Calculated properties

crystal; space group; functional; intrinsic Seebeck coefficient along the a axis at 300 K [μV/K]; intrinsic Seebeck coefficient along the a axis at 600 K [μV/K]; intrinsic Seebeck coefficient along the a axis at 900 K [μV/K]; intrinsic Seebeck coefficient along the c axis at 900 K [μV/K]
hexagonal CaGaSn; P63/mmc; HSE06 with spin–orbit coupling; -13; -29; -41; -23